Calculated properties

1. C8H12N2O4 in #2: r2SCAN+rVV10 closest H–O contact distance 1.02 Å, closest C–H contact distance 1.08 Å, closest C–O contact distance 1.22 Å, closest C–N contact distance 1.33 Å
2. RbBaCrCl6 in P-31c: r2SCAN+U+rVV10 net magnetization 0.33 μB/atom
3. TaNiSi in F-43m, -1% biaxial strain in the (001) plane: HSE frequency of the lowest Γ-point optical mode (negative values denote imaginary frequencies) 237.7 1/cm
4. Na2Cr2TaSe6 (sodium chromium tantalum selenide) in #12: r²SCAN magnitude of the Cr quadrupole coupling constant 4.06 MHz, highest Cr NQR frequency 2.28 MHz, electric field gradient (EFG) V_zz at tantalum nuclei 10.7 ×10²¹ V/m², EFG asymmetry parameter η at the Ta site 0.65, magnitude of the Ta quadrupole coupling constant 817 MHz, highest Ta NQR frequency 167 MHz
5. chalcopyrite ZnSnP2 in I-42d: HSE theoretical E_g (direct) 1.73 eV [measured: band gap 1.45 eV (298 K)]
6. Ag2SO4 (111) [Fddd] on a CuAlO2 (01-12) [R-3m] substrate: r2SCAN+rVV10 with HSE06 band edges VBM of the film relative to the substrate -1.48 eV, CBM of the film relative to the substrate -1.82 eV
7. SrAu2Te2 (strontium gold telluride) in #164: r2SCAN+rVV10 strain ε of the layer when freed from the bulk -0.6 %, interlayer distance in the bulk crystal 7.80 Å, d_min (interlayer, atom to atom) 3.58 Å
8. CuRhO2 (01-12) [R-3m] on a BaZrN2 (001) [P4/nmm] substrate: r2SCAN+rVV10 with HSE06 band edges VBM of the film relative to the substrate -0.70 eV, CBM of the film relative to the substrate -0.40 eV